Calculated properties

Li3MnRhO6 (C2) / r²SCAN+U / hull distance 76 meV/atom / volumetric mass density 4.37 g/cm³
NpKPo2 (No. 166) / r²SCAN+rVV10 (remark: Three compounds that might be among its lowest competing phases, Np5Po3 (structure by analogy, space group P6_3/mcm, with 16 atoms in its primitive cell), Np3Po4 (structure by analogy, space group I-43d, with 14 atoms in its primitive cell) and Np2Po3 (structure by analogy, space group I-42d, with 40 atoms in its primitive cell), went uncalculated, so the energy above the hull may be too low) / hull distance 0.0 meV/atom
Ba2FeS3 (Pnma) / r²SCAN+rVV10 / hull distance 21 meV/atom / atomisation energy per atom 4.93 eV/atom / volumetric mass density 4.50 g/cm³
cobalt hexafluorozirconate (No. 166) / r²SCAN+U / hull distance 23 meV/atom / volumetric mass density 3.32 g/cm³